DFT (PBEsol) predicts that tetragonal Ba$_5$Se$_4$Te (space group I4/m) has a unit cell volume of 735.3 Å³, a number of atoms in the cell of 20 and a volume per atom of 36.77 Å³. DFT (PBEsol) predicts that Zr2Ti3N6 (space group C2/m) has a cell volume of 242.0 Å³ and a number of atoms in the cell of 22. DFT (PBEsol) predicts that CaLaH3F2 (space group P-4m2) has a unit cell volume (Z = 1) of 83.65 Å³ and a volume per atom of 11.95 Å³. PBE0 predicts that monoclinic Pt$_2$Cl$_5$F$_3$ (space group Cm) has a cell volume V of 397.0 Å³, a number of formula units Z of 2 and a volume per atom of 19.85 Å³. PET-OMat-S (machine-learned potential) predicts that cubic Mo$_2$PbBaO$_6$ (space group Fm$\bar{3}$m) has a unit cell volume (Z = 4) of 557.6 Å³. DFT (PBE) gives IrNiGe (space group Amm2) a volume of the unit cell of 247.1 Å³, a number of atoms in the cell of 18 and a volume per atom of 13.73 Å³. DFT (r2SCAN) gives rhombohedral IrLu$_3$SiTe$_2$ (space group R3m) a volume of the unit cell (hexagonal axes) of 511.4 Å³ and a number of atoms in the cell of 21. DFT (r2SCAN) gives ZrHfO$_4$ (space group I4$_1$/a) a volume of the conventional unit cell of 268.8 Å³, a number of atoms in the cell of 24 and a volume per atom of 11.20 Å³. hybrid DFT (HSE06) gives hexagonal AuBa (space group P6$_3$/mmc) a unit cell volume (Z = 2) of 142.5 Å³ and a volume per atom of 35.63 Å³. optB86b-vdW gives rhombohedral As$_3$Se$_2$ (space group R$\bar{3}$m) a unit cell volume (hexagonal axes, 15 atoms) of 331.5 Å³. DFT (r2SCAN) gives orthorhombic Sn$_2$Ti$_3$O$_{10}$ (space group Pbcn) a volume of the conventional unit cell (60 atoms) of 678.0 Å³. DFT (LDA) predicts that TiNbO4 (space group P-421m) has a cell volume V of 128.9 Å³ and a number of atoms in the cell of 12. DFT (PBEsol) predicts that hexagonal CuPd$_3$ (space group P6$_3$/mmc) has a cell volume of 110.7 Å³ and a number of formula units Z of 2. MACE-MPA-0 (machine-learned potential) predicts that trigonal Ti$_3$Hf$_3$C$_4$ (space group P3m1) has a cell volume V of 140.2 Å³ and a number of atoms in the cell of 10. DFT (PBEsol) gives tetragonal MoTiN (space group P4/nmm) a unit cell volume (Z = 2) of 69.47 Å³. DFT (r2SCAN) gives orthorhombic Re$_2$ErSi$_2$ (space group Pmmn) a cell volume of 169.7 Å³, a number of atoms in the cell of 10 and a volume per atom of 16.97 Å³. DFT (r2SCAN) predicts that Si13C (space group I-4m2) has a unit-cell volume of 518.9 Å³, a number of formula units Z of 2 and a volume per atom of 18.53 Å³. rev-vdW-DF2 gives CoPtSe4 (space group C2/m) a unit cell volume (Z = 2) of 229.6 Å³ and a volume per atom of 19.13 Å³. DFT (r2SCAN) predicts that CeGd2NpO6 (space group Pm) has a conventional cell volume of 149.0 Å³ and a number of formula units Z of 1. GAM predicts that monoclinic Pb$_2$SnSr$_3$Ba$_3$Ge$_3$ (space group C2) has a cell volume of 916.2 Å³ and a number of formula units Z of 2. DFT (r2SCAN) gives tetragonal GaPt$_5$Ti (space group P4/mmm) a unit cell volume (Z = 1) of 109.8 Å³. hybrid DFT (HSE06) predicts that orthorhombic InGaPSb (space group I2$_1$2$_1$2$_1$) has a unit-cell volume of 433.6 Å³ and a number of formula units Z of 4. DFT (PBEsol) gives tetragonal Fe$_2$TlS$_2$ (space group I4/mmm) a cell volume of 167.6 Å³ and a number of atoms in the cell of 10. DFT (PBEsol) predicts that β-Ge$_3$N$_4$ (space group P6$_3$/m) has a unit cell volume (14 atoms) of 175.8 Å³. SevenNet-l3i5 (machine-learned potential) gives tetragonal NbPbSr$_2$O$_6$ (space group P4/mmm) a cell volume V of 152.3 Å³ and a number of formula units Z of 1. DFT (PBEsol) predicts that tetragonal Al$_4$CuIr (space group I422) has a cell volume (12 atoms) of 180.0 Å³. rVV10 predicts that fcc Kr has a unit cell volume of 169.0 Å³ and a number of atoms in the cell of 4. PET-OMAD-S (machine-learned potential) gives Pb2Si2CGe3 (space group Cm) a unit cell volume (16 atoms) of 362.3 Å³ and a volume per atom of 22.64 Å³. DFT (LDA) predicts that hexagonal MnB$_2$ (space group P6/mmm) has a unit cell volume (3 atoms) of 21.52 Å³. SCAN+rVV10 gives monoclinic SnZnCu$_2$S$_2$Se$_2$ (space group C2) a unit cell volume (16 atoms) of 336.7 Å³. PBE+D3(BJ) predicts that monoclinic MoNbS$_4$ (space group Pm) has a unit cell volume of 105.6 Å³ and a number of formula units Z of 1. RPBE predicts that rutile GeO$_2$ has a conventional cell volume of 61.48 Å³ and a number of formula units Z of 2.